First-principles data

formula, space group, method, result
Ru7U4Ge6, #229, r2SCAN, EFG tensor eigenvalue Vzz for Ge 1.61 ×10²¹ V/m²; ηQ(Ge) 0.00; absolute value of the nuclear quadrupole coupling constant of germanium 7.65 MHz; highest nuclear quadrupole resonance frequency of germanium 1.27 MHz
HgGeS, #156, r2SCAN+rVV10, EFG tensor eigenvalue Vzz for Ge -9.37 ×10²¹ V/m²; ηQ(Ge) 0.00; absolute value of the nuclear quadrupole coupling constant of germanium 44.4 MHz; highest nuclear quadrupole resonance frequency of germanium 7.40 MHz; EFG tensor eigenvalue Vzz for S -2.39 ×10²¹ V/m²; ηQ(S) 0.00
Pb2MgB2O6, #12, r2SCAN, EFG tensor eigenvalue Vzz for B 2.70 ×10²¹ V/m²; ηQ(B) 0.02; absolute value of the nuclear quadrupole coupling constant of boron 2.65 MHz; highest nuclear quadrupole resonance frequency of boron 1.32 MHz
Ru3Y2Si, #166, r2SCAN, EFG tensor eigenvalue Vzz for Si -3.20 ×10²¹ V/m²; ηQ(Si) 0.00
RhNiScGe3, #139, r2SCAN, EFG tensor eigenvalue Vzz for Sc -0.78 ×10²¹ V/m²; ηQ(Sc) 0.00; absolute value of the nuclear quadrupole coupling constant of scandium 4.14 MHz; highest nuclear quadrupole resonance frequency of scandium 0.888 MHz; EFG tensor eigenvalue Vzz for Ni -3.52 ×10²¹ V/m²; ηQ(Ni) 0.00
RuCuLi2F8, #65, r2SCAN+U, EFG tensor eigenvalue Vzz for Li 0.023 ×10²¹ V/m²; ηQ(Li) 0.37; absolute value of the nuclear quadrupole coupling constant of lithium 0.022 MHz; highest nuclear quadrupole resonance frequency of lithium 0.011 MHz; EFG tensor eigenvalue Vzz for Cu 20.7 ×10²¹ V/m²; ηQ(Cu) 0.25
ordered Hf0.5Zr0.5TaSn, #107, r2SCAN, EFG tensor eigenvalue Vzz for Hf -17.7 ×10²¹ V/m²; ηQ(Hf) 0.00; absolute value of the nuclear quadrupole coupling constant of hafnium 1439 MHz; highest nuclear quadrupole resonance frequency of hafnium 308 MHz; EFG tensor eigenvalue Vzz for Zr -7.11 ×10²¹ V/m²; ηQ(Zr) 0.00
Mn2SmGe2, #139, r2SCAN, EFG tensor eigenvalue Vzz for Mn 0.14 ×10²¹ V/m²; ηQ(Mn) 0.26; absolute value of the nuclear quadrupole coupling constant of manganese 1.12 MHz; highest nuclear quadrupole resonance frequency of manganese 0.331 MHz; EFG tensor eigenvalue Vzz for Ge 10.0 ×10²¹ V/m²; ηQ(Ge) 0.00
SnIn2Rh3Y3, #38, r2SCAN, EFG tensor eigenvalue Vzz for In -2.19 ×10²¹ V/m²; ηQ(In) 0.40; absolute value of the nuclear quadrupole coupling constant of indium 41.0 MHz; highest nuclear quadrupole resonance frequency of indium 6.74 MHz; EFG tensor eigenvalue Vzz for Sn -2.00 ×10²¹ V/m²; ηQ(Sn) 0.67
SrBr2·6H2O, P321, r2SCAN+rVV10, EFG tensor eigenvalue Vzz for Sr 0.25 ×10²¹ V/m²; ηQ(Sr) 0.00; absolute value of the nuclear quadrupole coupling constant of strontium 1.85 MHz; highest nuclear quadrupole resonance frequency of strontium 0.308 MHz; EFG tensor eigenvalue Vzz for Br -5.89 ×10²¹ V/m²; ηQ(Br) 0.00
Ru4InSr10O20, #87, r2SCAN, EFG tensor eigenvalue Vzz for In -9.19 ×10²¹ V/m²; ηQ(In) 0.00; absolute value of the nuclear quadrupole coupling constant of indium 171 MHz; highest nuclear quadrupole resonance frequency of indium 28.6 MHz; EFG tensor eigenvalue Vzz for Ru 3.48 ×10²¹ V/m²; ηQ(Ru) 0.40
MnSc3C4, #71, r2SCAN, EFG tensor eigenvalue Vzz for Mn -1.70 ×10²¹ V/m²; ηQ(Mn) 0.17; absolute value of the nuclear quadrupole coupling constant of manganese 13.6 MHz; highest nuclear quadrupole resonance frequency of manganese 4.05 MHz; EFG tensor eigenvalue Vzz for C 1.37 ×10²¹ V/m²; ηQ(C) 0.45